Computed values

tetragonal CrAl3 (space group I4/mmm)
functional: hybrid DFT (HSE06)
remark: not the ground state
total spin moment: 2.69 μB per formula unit

FeCo2 (space group P-6m2)
functional: DFT (LDA)
remark: another spin order may be lower
magnetic moment per formula unit: 5.11 μB

trigonal CaZrSb2 (space group P-3m1)
functional: DFT (r2SCAN)
magnetic moment: 0.00 μB/formula unit

calcite-type NiCO3
functional: revTPSS
remark: in its own antiferromagnetic order
total magnetic moment per formula unit: 0.00 μB

cubic CeLuCo4 (space group F-43m)
functional: DFT (r2SCAN)
magnetic moment per formula unit: 3.03 μB

monoclinic Sr2CaPaO6 (space group P21/c)
functional: DFT (r2SCAN)
magnetic moment: 1.0 μB per formula unit

double perovskite Cs2NaFeCl6 (space group Fm-3m)
functional: DFT (LDA)
remark: in its own antiferromagnetic order
total magnetization per formula unit: 0.00 μ_B

chalcopyrite CuAlS2
functional: HSEsol
total magnetization per formula unit: 0.00 μ_B

L12 NiPt3
functional: DFT (PBE)
remark: doubtful; other calculations of this phase find no net moment
net magnetic moment: 1.31 μB per formula unit

Tl2LaPuS4 (space group P2/m)
functional: r2SCAN+rVV10
magnetic moment: 0.00 μB/formula unit

L21 Ru2FeSn
functional: DFT (PBEsol)
net moment: 4.10 μB/formula unit

tetragonal Na2CdSiSe4 (space group I-4)
functional: HSE06+D3
total magnetic moment: 0.00 μB per formula unit